Simulation summary

Crystal	Symmetry	Theory	Nearest-neighbour bond length d(K–Au) [Å]	Nearest-neighbour bond length d(Cs–Au) [Å]
ordered Cs<sub>0.75</sub>K<sub>0.25</sub>Au	Pmmm	r2SCAN	3.46	3.60